Computed values

Q: What does MACE-MPA-0 (machine-learned potential) give for SrRu2Ge2 (I4/mmm)?
A: The volume is 20.1 Å³ per atom.

Task: estimate the DFT-HSE06 result for a K substitutional on Ba in Ba4Ga2O7 (#14) (at (0.25, 0.55, 0.79) on a 4e lattice site) (remark: further charges may be stable).
Answer: E(+1/0) - E_VBM 0.52 eV, E_CBM - E(+1/0) 4.53 eV, E(0/-1) - E_VBM 0.63 eV and E_CBM - E(0/-1) 4.42 eV

Task: estimate the DFT-r2SCAN result for SrMg3Au (P21/m).
Answer: L* value 88, color coordinate a* 1, b* 1 and C* (CIELAB color) 1

Q: What does r2SCAN+rVV10 give for EuSnI4 (#10)?
A: The effective mass of electrons is 0.59 m_0.

Task: estimate the DFT-r2SCAN result for K4Nb2Si8O23 (P-1).
Answer: electron mass 8° off the [1−10] direction 12 m_0 and electron mass 4° off the c-axis 20 m_0

Task: estimate the DFT-r2SCAN result for CeCuGa3 (#107).
Answer: imaginary part of the interband dielectric function at 3 eV 18 and imaginary part of the interband dielectric function at 5 eV 8.1

Q: What does DFT-r2SCAN give for HoAu3Al7 (#167)?
A: The orbital-resolved DOS at E_F for Ho 5d (eV⁻¹ per Ho atom) is 0.28, the orbital-resolved DOS at E_F for Au 5d (eV⁻¹ per Au atom) is 0.035 and the orbital-resolved DOS at E_F for Al 3p (eV⁻¹ per Al atom) is 0.16.

Q: What does DFT-r2SCAN give for the (001) surface plane of Sr4Ca3Mg (#123) (top layer Sr, then Mg)?
A: The vacuum work function is 2.79 eV.

Task: estimate the DFT-r2SCAN result for W2Mn5SiB2 (#127).
Answer: electric field gradient V_zz at W 21.2 ×10²¹ V/m², tungsten electric field gradient (EFG) asymmetry parameter 0.50, electric field gradient V_zz at Si 0.56 ×10²¹ V/m², silicon electric field gradient (EFG) asymmetry parameter 0.00, electric field gradient V_zz at B -0.35 ×10²¹ V/m² and boron electric field gradient (EFG) asymmetry parameter 0.03

Task: estimate the r2SCAN+U result for UMo2O8 (#50).
Answer: maximum sphere-projected spin moment 0.92 μB and ΔE (lowest non-altermagnetic order minus lowest altermagnetic order) -8.4 meV per magnetic atom

Task: estimate the r2SCAN+U result for YbCrO3 (Pnma).
Answer: E_f -3.00 eV/atom

Task: estimate the DFT-HSE06 result for Rb3Ce2NpS6 (C2/m).
Answer: calculated minimum direct energy gap 2.16 eV

Task: estimate the DFT-r2SCAN result for the (101) surface plane of stannite Cu2CdSnSe4 (top layer a half layer of Cd, then Se).
Answer: mean of the two principal surface stresses (tension positive) -0.2 N/m

Q: What does r2SCAN+rVV10 give for the Fm-3m PbF2(111)/Pnma SnSe(100) interface?
A: The work per unit area to separate the interface into two free surfaces is 0.322 J/m^2, the closest atomic contact across the interface is 2.72 Å and the interface dipole barrier is 0.0565 eV.

Task: estimate the r2SCAN+rVV10 result for C8H24N7Ta (#12).
Answer: m*_DOS (electrons) 14 m_0, effective density of states for electrons at T = 300 K 1.4e+21 per cm³, CB1–CB2 separation 0.45 eV, hole eff. mass 13 m_0, density-of-states mass m_d* for holes 7.5 m_0 and effective density of states in the valence band at 300 K 5.2e+20 per cm³

Task: estimate the DFT-r2SCAN result for the 193Ir Mössbauer resonance in La2MnIr4Ge3 (#115).
Answer: site-averaged isomer shift δ_IS (rel. to Ir metal) 0.30 mm/s

Task: estimate the DFT-r2SCAN result for Ni5Al3 (#65) (+3% biaxial (010) strain at constant perpendicular cell length).
Answer: mean density of states in a window of roughly ±0.2 eV centred on E_F 0.484 states/eV per atom, strain-induced change in total energy 24.46 meV per atom and mean biaxial stress (tension positive) 10.66 GPa

Q: What does DFT-HSE06 give for ordered K0.75Na0.25H (#65)?
A: The calculated bandgap is 4.06 eV.

Task: estimate the DFT-r2SCAN result for beta-AgCuPO4.
Answer: elastic shear modulus 27.1 GPa, modulus of elasticity in tension 72.7 GPa, Poisson's ratio (μ) 0.34, crystallographic density D_x 5.24 g/cc, bulk modulus B 74.5 GPa and universal anisotropy index (5G_V/G_R + K_V/K_R − 6) 0.67

Q: What does DFT-r2SCAN give for VPd4Au (Pmmm)?
A: The electric field gradient V_zz at V is 3.39 ×10²¹ V/m², the magnitude of the V quadrupole coupling constant is 4.26 MHz and the highest zero-field quadrupole resonance frequency of the V nuclei is 0.914 MHz.

Task: estimate the DFT-r2SCAN result for YPt9In2 (#123).
Answer: volume 16.5 Å³ per atom

Task: estimate the DFT (LDA) result for ZrSnO4 (#65).
Answer: lowest ω_opt(Γ) (< 0 if imaginary) 97.52 1/cm

Q: What does r2SCAN+U give for Sr2ZrMoO6 (P21/c)?
A: The ΔE_hull is 4 meV per atom and the crystallographic density D_x is 5.68 g/cc.

Task: estimate the DD-RSH-CAM result for a Cl substitutional on Se in RhSbSe (#198) (remark: further charges may be stable).
Answer: E(+1/0) - E_VBM 0.96 eV and E_CBM - E(+1/0) 0.05 eV